According to DFT (LDA), CaZrPbO5 [P-1] has a direction-averaged hole mass mh (harmonic mean) of 2.150 mₑ.
According to DFT-r2SCAN, ThB12 [Fm-3m] has an average volume of thorium atoms by Bader partitioning of 16.9 Å3 and an average volume of boron atoms by Bader partitioning of 7.7 Å3.
According to r2SCAN+rVV10, hexagonal LaGaSb2 [P6/mmm] has a density of states at the Fermi level with spin-orbit coupling of 0.24 per eV per atom.
At the HSEsol level, YNiB2 [Amm2] (+2.25% uniaxial strain along [100], other dimensions held) shows a wavenumber of the lowest-lying optical phonon at the Brillouin zone centre (negative if imaginary) of 137.9 cm⁻¹.
At the DFT-r2SCAN level, monoclinic AgZn2GaAl [P21/m] shows an unscreened Drude ħω_p of 6.47 eV, a minimum unscreened ħω_p over polarizations of 5.93 eV, an energy of the lowest-lying plasmon of 12.71 eV, a plasmonic FOM (−Re ε/Im ε) at 633 nm of 0.55, a solar absorptance at zero transmittance of 25 % and a visible light transmittance of a 10 nm film of 13 %.
At the DFT-r2SCAN level, orthorhombic Cr2ZrTaO8 [Cmmm] shows a density of states at the Fermi level with spin-orbit coupling of 0.27 per eV per atom and an atomization energy per atom with SOC of 6.40 eV per atom.
At the DFT-HSE06 level, P on O's site in amorphous Al2O3 (remark: this method failed its lab check; a learned potential made the glass) shows a σ of ε(+1/0) − E_VBM over sites of 0.60 eV, a σ of ε(0/-1) − E_VBM over sites of 0.35 eV and a σ of ε(+1/-1) − E_VBM over sites of 0.28 eV.
At the DFT-r2SCAN level, tetragonal La2Be2GeO7 [P-421m] (remark: signs depend on the cell's orientation) shows an ionic Pockels coefficient r41 of -0.18 pm/V and an ionic Pockels coefficient r63 of -0.11 pm/V.
At the DFT-r2SCAN level, monoclinic AlCr2Nb3O12 [P2/c] shows a magnetization M of 0.00 μB per atom.
According to DFT-r2SCAN, Rh2MnSi [Fm-3m] has a volumetric mass density of 9.12 g cm⁻³.
At the DFT-r2SCAN level, rhombohedral Cs4NaSnWO3F9 [R3m] shows a self-trapped electron level depth of 3.90 eV, a self-trapping energy of the electron polaron of 1.71 eV and a self-trapping energy EST of an electron polaron on a metal or metalloid atom of 1.71 eV.
At the r2SCAN+rVV10 level, monoclinic GaSe2 [Pm] shows a spontaneous electric polarisation (Ps) of 12.4 μC/cm², a switching energy barrier ΔE (upper limit) of 38.9 meV/atom, a potential-well depth of the polar phase (upper limit) of -6.4 meV/atom, an upper bound on the theoretical polarization switching field of 67.0 MV/cm and an energy difference ΔE (non-polar reference minus polar structure) of -6.4 meV/atom.
At the DFT-r2SCAN level, Zr2Ni2Ga [Immm] shows an absolute value of the nuclear quadrupole coupling constant of nickel of 13.8 MHz, a Ni NQR frequency ν_NQR (highest line) of 7.41 MHz, a Vzz(Ga) of 4.00 ×10²¹ V/m², an asymmetry parameter of the electric field gradient at Ga of 0.90, an absolute value of the nuclear quadrupole coupling constant of gallium of 16.5 MHz and a Ga NQR frequency ν_NQR (highest line) of 9.30 MHz.
According to r2SCAN+rVV10, Hg5N4 [C2/m] has a number of 5d electrons per mercury atom in filled states of 10, an occupied Hg 5d band centre relative to the VBM of -6.60 eV, a number of 2p electrons per nitrogen atom in filled states of 3.1 and an occupied N 2p band centre relative to the VBM of -8.00 eV.
At the r2SCAN with HSE06 band edges level, V(O) in columbite magnesium metaniobate (crystallographic site 8d, x/a = 0.08, y/b = 0.12, z/c = 0.59) (remark: further charges may be stable) shows a ZPL energy for hole capture by the +1 charge state of 3.57 eV, a dFC (hole capture, initial charge state +1) of 0.98 eV, a mean phonon energy Eph for capture of a hole by the +1 charge state of 77 meV, a Huang–Rhys factor (lower bound) for hole capture in the +1 charge state of 12.7 and a PL peak position for radiative hole capture by the +1 charge state of 2.58 eV.
According to r2SCAN+SOC, free holes in 10H-zinc(II) sulfide has a Seebeck coefficient (1e+18 cm⁻³ doping, 300 K) of 551 μV/K, a Seebeck coefficient (1e+19 cm⁻³ doping, 300 K) of 356 μV/K and a Seebeck coefficient (1e+20 cm⁻³ doping, 300 K) of 183 μV/K.